Within HSE06+SOC, monoclinic Ba2SrCa3Te6 (No. 12) is found to have a undoped Seebeck coefficient (best conducting, 900 K) of -296 μV/K, a undoped Seebeck coefficient (second, 900 K) of -302 μV/K and a undoped Seebeck coefficient (third, 900 K) of -241 μV/K.
rocksalt PbTe was studied in r²SCAN+SOC (remark: The undoped crystal's own electrons and holes change the coefficient by 10 μV/K or more up to 10¹⁸ per cm³ at 300 K, up to 10¹⁹ at 600 K and up to 10²⁰ at 900 K, and the second set's often at heavier doping and lower temperature too. Those values hang on the gap, and on giving electrons and holes the same relaxation time. r2SCAN usually makes a gap too narrow. HSE06 gives these bands a gap of 0.20 eV), where its undoped Seebeck coefficient (300 K) equals -30 μV/K, its undoped Seebeck coefficient (600 K) equals -17 μV/K and its undoped Seebeck coefficient (900 K) equals -1 μV/K.
orthorhombic HgP2 (No. 33) was studied in HSE06+SOC, where its undoped Seebeck coefficient (a, 900 K) equals 157 μV/K, its undoped Seebeck coefficient (b, 900 K) equals -124 μV/K and its undoped Seebeck coefficient (c, 900 K) equals 39 μV/K.
monoclinic LaAs2 (No. 14) was studied in HSE06+SOC, where its undoped Seebeck coefficient (third, 300 K) equals -376 μV/K, its undoped Seebeck coefficient (third, 600 K) equals -214 μV/K and its undoped Seebeck coefficient (third, 900 K) equals -136 μV/K.
Within HSE06+SOC, trigonal Ca2Bi2Se5 (No. 164) is found to have a undoped Seebeck coefficient (a, 600 K) of -202 μV/K, a undoped Seebeck coefficient (a, 900 K) of -162 μV/K, a undoped Seebeck coefficient (c, 600 K) of -285 μV/K and a undoped Seebeck coefficient (c, 900 K) of -206 μV/K.
Ba2Cu3P4 (Ibam) was studied in r²SCAN+SOC (remark: The undoped crystal's own electrons and holes change the coefficient by 10 μV/K or more up to 10²¹ per cm³ at 300 K, up to 10²¹ at 600 K and up to 10²¹ at 900 K, and the second set's often at heavier doping and lower temperature too. Those values, of which some even have their sign reversed, hang on the overlap, and on giving electrons and holes the same relaxation time. r2SCAN can close a real gap. HSE06 gives these bands no gap), where its undoped Seebeck coefficient (300 K) equals 1 μV/K, its undoped Seebeck coefficient (600 K) equals 0 μV/K and its undoped Seebeck coefficient (900 K) equals 1 μV/K.
Within HSE06+SOC, monoclinic AgGe2As3 (No. 9) is found to have a undoped Seebeck coefficient (300 K) of 33 μV/K, a undoped Seebeck coefficient (600 K) of 20 μV/K and a undoped Seebeck coefficient (900 K) of -4 μV/K.
Within r²SCAN+SOC, triclinic AsTeS2 (No. 1) (remark: The undoped crystal's own electrons and holes change the coefficient by 10 μV/K or more up to 10¹⁸ per cm³ at 900 K, and the second set's often at heavier doping and lower temperature too. Those values hang on the gap, and on giving electrons and holes the same relaxation time. r2SCAN usually makes a gap too narrow. HSE06 gives these bands a gap of 1.45 eV) is found to have a undoped Seebeck coefficient (600 K) of -307 μV/K and a undoped Seebeck coefficient (900 K) of -260 μV/K.